DFT results

When WAl12 (space group Im-3, cubic) is calculated with r2SCAN, the lattice vibrational entropy at 50 K is 12 J/(mol K), the lattice vibrational entropy at 100 K is 70 J/(mol K), the lattice vibrational entropy at 200 K is 211 J/(mol K), the lattice vibrational entropy at 298 K is 320 J/(mol K), the lattice vibrational entropy at 600 K is 533 J/(mol K) and the lattice vibrational entropy at 1000 K is 697 J/(mol K).